LaHfCu10 in Pmmm by r2SCAN => average partial charge on lanthanum by Bader partitioning 1.46 e, average partial charge on hafnium by Bader partitioning 1.71 e, average partial charge on copper by Bader partitioning -0.32 e
Zr2Hf3Ir in R-3m, rhombohedral, keeping the Zr2Ti3Ir lattice by HSE06 => computed band gap Eg 0.0 eV
CrRuIr6 in P4/mmm by r2SCAN + SOC => orbital moment μL of Cr for spins parallel to the c axis 0.077 Bohr magnetons, orbital moment μL of Ru for spins parallel to the c axis -0.003 Bohr magnetons, orbital moment of Cr for a-axis magnetisation 0.060 Bohr magnetons, orbital moment of Ru for a-axis magnetisation 0.024 Bohr magnetons
CsRb2Br3F6 in C2/m, monoclinic by PBEsol+D3 => electron effective mass 1.16 m_0